Calculated properties

crystal, space group, theory, result
lithium manganese gallium fluoride LiMnGaF₆, No. 163, r²SCAN+U, largest spin moment within a sphere 4.31 μB; mean spin splitting in the top 1 eV of filled states 0.004 eV; mean spin splitting in the bottom 1 eV of empty states 0.006 eV; best other order less best altermagnet 0.3 meV per magnetic atom
CuPO₃F·2H₂O, No. 14, r²SCAN+U+rVV10, largest spin moment within a sphere 0.76 μB; best other order less best altermagnet -3.0 meV per magnetic atom
Ba3SrRu2O9, C2/c, DFT (r2SCAN), largest spin moment within a sphere 1.43 μB; best other order less best altermagnet -16 meV per magnetic atom
sodium molybdenum rhenium oxide Na₂MoReO₆, No. 14, r²SCAN+U, largest spin moment within a sphere 1.28 μB
manganese chromium fluoride Mn₂CrF₆, No. 136, r²SCAN+U, largest spin moment within a sphere 4.22 μB; mean spin splitting in the top 1 eV of filled states 0.006 eV; mean spin splitting in the bottom 1 eV of empty states 0.053 eV; best other order less best altermagnet 1.3 meV per magnetic atom
C₉H₄MnN₂O₄, No. 14, r²SCAN+rVV10, largest spin moment within a sphere 4.06 μB; best other order less best altermagnet -0.3 meV per magnetic atom
titanium tantalum oxide TiTaO₄, No. 35, r²SCAN+U, largest spin moment within a sphere 0.68 μB
uranium gold germanide UAuGe, No. 194, DFT (r2SCAN), largest spin moment within a sphere 2.56 μB; best other order less best altermagnet -99 meV per magnetic atom